crystal & space group & case & theory & remark & formation energy from the elements [eV atom⁻¹] \\
\hline
Hf$_{2}$Te$_{3}$ & R$\bar{3}$, #148 & - & r2SCAN+rVV10 & - & -0.91 \\
RhAg$_{2}$F$_{8}$ & C2/m, #12 & - & AM05 & doubtful: it includes the strain energy of another functional's geometry & -1.25 \\
SrSnTa$_{2}$O$_{8}$ & C2/c, #15 & no spin & r2SCAN+rVV10 & - & -2.92 \\
Sc$_{4}$PdPt$_{5}$ & C2/m, #12 & - & r2SCAN & - & -1.18 \\